Computed values

Au2 Bi6 Ni1 Pd1 (P2_1/c) by r2SCAN+rVV10 -> DOS at EF with SOC 0.49 per eV per atom
α-zinc pyrovanadate (C2/c), substitutional Si on the vanadium site (Si_{V}) by r2SCAN with HSE06 band edges -> zero-phonon line for electron capture in charge state 0 2.85 eV, relaxation energy E_rel (electron capture, initial charge 0) 0.69 eV, mean energy of the phonons coupled to electron capture by a center of charge 0 75 meV, emission peak energy for radiative electron capture in charge state 0 2.16 eV
Hf2ZrCu4Si4 (Immm) by r2SCAN meta-GGA -> free-carrier plasma frequency 3.52 eV, vF,rms 4.24 ×10⁵ m/s, electrical resistivity times electron MFP 18.6 ×10⁻¹⁶ Ω m², minimum plasma frequency 3.21 eV, ωp,max 3.98 eV, product of resistivity and electron mean free path along the most favourable axis 14.8 ×10⁻¹⁶ Ω m²
LiZrPdAl (F-43m) by r2SCAN meta-GGA -> ΔEf -0.67 eV atom⁻¹
Se-As-Sb glass (23 at.% As and 23 at.% Sb, balance Se) by r2SCAN+rVV10 (remark: a learned potential made the glass) -> harmonic specific heat at 100 K 0.209 J g⁻¹ K⁻¹, harmonic specific heat at 150 K 0.243 J g⁻¹ K⁻¹, harmonic specific heat at 200 K 0.259 J g⁻¹ K⁻¹, harmonic specific heat at 250 K 0.267 J g⁻¹ K⁻¹, harmonic specific heat at room temperature 0.272 J g⁻¹ K⁻¹, harmonic specific heat at 400 K 0.277 J g⁻¹ K⁻¹
Ba2 Ga4 Mg1 Zn3 (P-4m2) by r2SCAN meta-GGA -> mean Bader effective charge QB of Ba 1.20 e, mean Bader effective charge QB of Mg 1.41 e, mean Bader effective charge QB of Zn -0.32 e, mean Bader effective charge QB of Ga -0.71 e
hafnium scandium oxide glass (Hf0.55Sc0.45O1.775) by r2SCAN+rVV10 (remark: a learned potential made the glass; this method failed its lab check; its conductivities tend to be low) -> Allen–Feldman κ at 600 K 1.09 W m-1 K-1
dysprosium oxysulfide (P-3m1), holes in the valence band by r2SCAN + spin-orbit coupling -> Seebeck coefficient at room temperature and a carrier concentration of 1e+18 cm⁻³ 562 μV K⁻¹, Seebeck coefficient at room temperature and a carrier concentration of 1e+19 cm⁻³ 366 μV K⁻¹, Seebeck coefficient at room temperature and a carrier concentration of 1e+20 cm⁻³ 190 μV K⁻¹, Seebeck coefficient at room temperature and a carrier concentration of 1e+21 cm⁻³ 66 μV K⁻¹
TaNb2N3 (R32) by DFT (PBEsol) -> bulk modulus B 347 GPa
Ga1 In1 S2 Te2 Zn1 (C2) by r2SCAN+rVV10 -> bulk modulus B 40 GPa
Ba3 O7 Ru1 (P4/mbm) by r2SCAN meta-GGA -> ε″ (interband, 0.5 eV) 12, ε″ (interband, 0.75 eV) 9.1, ε″ (interband, 1 eV) 7.5, ε″ (interband, 1.25 eV) 9.3, ε″ (interband, 1.5 eV) 12, ε″ (interband, 2 eV) 5.7
Ni1 O6 Sb1 Sr2 (C2/m) by r2SCAN+U -> DOS at EF 0.021 per eV per atom
Cd0.4375Mg0.5625S0.25Se0.75/In0.5625Al0.4375As on InP(110) by HSE06 + spin-orbit coupling -> ΔEv (Cd0.4375Mg0.5625S0.25Se0.75 relative to In0.5625Al0.4375As) -1.291 eV, calculated band gap of Cd0.4375Mg0.5625S0.25Se0.75 2.573 eV, calculated band gap of In0.5625Al0.4375As 1.299 eV
Ba2 Mg6 Sn3 (P-62m) by r2SCAN meta-GGA -> average interband contribution to Im(ε) in the 800–2500 nm range 16
Cl1 H1 Pa1 Se1 (R3m) by HSE06 hybrid DFT -> calculated band gap Eg 1.94 eV
TiF4 (P-1) by r2SCAN+rVV10 -> DOS effective mass md* of the conduction band 33 m_0, NC (300 K) 4.8e+21 cm^-3, energy separation between the two lowest conduction bands 0.01 eV, effective mass of holes 11 m_0, DOS effective mass m*_DOS (holes) 15 m_0, effective DOS Nv (T = 300 K) 1.5e+21 cm^-3
magnesia (Fm-3m), Cr interstitial (Cr_{i}) by HSE06 hybrid DFT -> (+3/+2) thermodynamic transition level above the valence band edge 2.77 eV, (+3/+2) thermodynamic transition level below the conduction band edge 3.77 eV, (+2/+1) thermodynamic transition level above the valence band edge 3.79 eV, (+2/+1) thermodynamic transition level below the conduction band edge 2.75 eV, (+1/0) thermodynamic transition level above the valence band edge 5.72 eV, (+1/0) thermodynamic transition level below the conduction band edge 0.82 eV
B1 Mn1 O4 Pb1 (Pnma), absolute temperature 600 K by r2SCAN+U -> intragrain lattice thermal conductivity along a for a grain size of 100 nm 0.94 W m-1 K-1, κL ∥ b (within one 100 nm grain) 1.8 W m-1 K-1, c-axis κph within one 100 nm crystallite 1.4 W m-1 K-1
Re3B/GaSb(110) by r2SCAN meta-GGA -> specific interfacial energy 1.67 J m-2
Ag1 Lu1 Mg1 Te3 (R3m), temperature: 300 by DFT (PBEsol) -> lattice thermal conductivity κl parallel to c at room temperature from Boltzmann transport calculations with the PBEsol functional 0.85 W m-1 K-1
X1-lutetium orthosilicate, substitutional Zr on the Lu site (Zr_{Lu}), 4e (0.36, 0.14, 0.01) by r2SCAN with HSE06 band edges -> ZPL energy for hole capture by the 0 charge state 5.08 eV, reorganization energy for hole capture by the q = 0 defect 1.08 eV, average phonon energy ⟨ħω⟩ for hole trapping at a defect of charge 0 71 meV, Huang–Rhys factor S (lower bound, hole capture, q = 0) 15.2, classical barrier for nonradiative hole capture in charge state 0 3.69 eV, peak emission energy Eem for hole capture at charge 0 (if radiative) 4.00 eV
Fe4Ni15Si (P4/mmm) by r2SCAN meta-GGA -> mean Bader effective charge QB of Fe 0.53 e, mean Bader effective charge QB of Ni -0.17 e, mean Bader effective charge QB of Si 0.39 e
Au2 Co1 In1 O6 (C2/c) by r2SCAN+U -> ΔE(VB1–VB2) 0.00 eV
TaC(100) contact to 1L-GaSe by r2SCAN+rVV10 -> unrelaxed separation energy per unit area 0.644 J m-2, interlayer spacing at the contact 2.921 Å, contact work function 3.669 eV, vacuum level shift on adding the 2D layer 0.079 eV
Ga1 Mo1 Ti3 (Cmcm) by r2SCAN meta-GGA -> DOS at EF 0.91 per eV per atom
SrCaAg2, (110) film, about 11 Å thick, with Ba for the outermost Ca by HSE06 hybrid DFT -> calculated band gap Eg 0.00 eV
CuMnAs(001) (P4/nmm) deposited on LiAlSi(100) (F-43m) by r2SCAN+rVV10 (remark: this method failed a lab check: work of separation) -> work of separation 2.96 J m-2
Ba3 O11 Te4 (P-1) by HSE06 hybrid DFT -> high-frequency dielectric constant ε∞ 3.50, refractive index 1.87, n_max − n_min 0.151, sub-bandgap reflectance 0.092, electronic polarizability 36.5 Å³ per formula unit
Cd2 O5 Zn3 (Imm2) by SOGGA -> V/N 13.4 Å3/atom
Ba1 I4 O12 Pd1 (P1) by r2SCAN meta-GGA -> C24 2.4 GPa, C25 1.7 GPa, C26 -2.2 GPa, C34 0.9 GPa, C35 4.8 GPa, C36 -2.2 GPa
As1 S6 Sn3 (P2_1/m) by r2SCAN+rVV10 -> S 3p orbital occupancy per atom 4.5, band center ε_3p − EF of occupied S states -3.48 eV
F7 Rb3 Si1 (P4/mbm), holes in the valence band by HSE06 + spin-orbit coupling (remark: The holes are so heavy that they may hop rather than move in bands, which the calculation assumes) -> highest power factor normalised by the relaxation time at room temperature 27 ×10¹⁰ W/(m K² s), highest power factor normalised by the relaxation time at 600 K 32 ×10¹⁰ W/(m K² s), highest power factor normalised by the relaxation time at 900 K 30 ×10¹⁰ W/(m K² s)